First-principles data

rhombohedral Ni2MgSbO6 in R3 was studied in r²SCAN+rVV10, where its relative mass increase Δm/m_0 for the first Mg uptake step equals 3.4 %.